BaCo2SbF8 (P-1); r2SCAN+U; DOS at the Fermi level 0.69 per eV per atom
fcc Ac(100) on stannite Cu2CdGeTe4(001); r2SCAN+rVV10; minimum atom–atom distance between film and substrate 2.88 angstrom; interface dipole barrier -1.89 eV